DFT results

[r2SCAN] BeCu2Zn (space group #225): net moment = 0.00 μB/formula unit
[r²SCAN+rVV10] F2O (space group #41): M_tot per f.u. = 0.00 μ_B
[PBEsol] Ni5Pd2Zn (space group #139) (remark: another spin order may be lower): total spin moment per formula unit = 2.74 μB
[r²SCAN+rVV10] BiCr2O8Rb (space group #12): magnetic moment = 0.00 μB/formula unit
[PBE] PbPdF4 (space group I4/mcm): magnetic moment per formula unit = 0.00 μB
[PBE] Lu2S3 (space group #62): magnetic moment = 0.00 μB per formula unit
[r2SCAN] CoGeMn2 (space group #216): total magnetic moment per formula unit = 8.95 μB
[PBEsol] Mn2CoNi (space group Cmmm) (remark: another spin order may be lower): net moment per formula unit = 2.53 μB
[r2SCAN] CoPaS4U (space group #2): total magnetization = 0.00 μB per formula unit
[PBE] As2Cr2H2O10Pb (space group #12) (remark: another spin order may be lower): magnetic moment = 6.00 μB per formula unit
[r²SCANh] chalcopyrite-type BeP2Si: net moment = 0.00 μB/formula unit
[r2SCAN] SbSr2Te (space group #12): magnetic moment per formula unit = 0.00 μB
[r2SCAN] Nb6PtSn (space group Pm-3): total spin moment per formula unit = 1.26 μB
[r²SCAN+rVV10] CoP2 (space group #14): net magnetic moment = 0.00 μB per formula unit
[r2SCAN] CrMn3Na2P3 (space group #15): magnetic moment = 0.00 μB per formula unit
[r²SCAN+rVV10] CuCrS2 (space group R-3m): net magnetic moment = 0.00 μB/formula unit